First-principles data

Formula & Space group & Method & Remark & Result \\
\hline
AgAl$_2$ & P4/nmm & r2SCAN & - & unscreened Drude plasma energy 8.20 eV; minimum unscreened plasma energy over polarizations 5.84 eV; first (lowest) plasmon energy 13.64 eV; Q$_{LSP}$ (−ε′/ε″) at 633 nm 0.64; total solar absorptance of an opaque surface 18 %; visible light transmittance of a 10 nm film 6 % \\
Sb2Te3 & C2/m & r²SCAN + spin-orbit coupling & The undoped crystal's own electrons and holes change the coefficient by 10 μV/K or more up to 10¹⁹ per cm³ at 600 K and up to 10²⁰ at 900 K, and the second set's often at heavier doping and lower temperature too. Those values, of which some even have their sign reversed, hang on the gap, and on giving electrons and holes the same relaxation time. r2SCAN usually makes a gap too narrow. HSE06 gives these bands a gap of 0.38 eV & lowest principal conductivity over scattering time at 300 K without doping 0.0084 ×10¹⁸ per Ω m s; lowest principal conductivity over scattering time at 600 K without doping 0.37 ×10¹⁸ per Ω m s; lowest principal conductivity over scattering time at 900 K without doping 1.7 ×10¹⁸ per Ω m s \\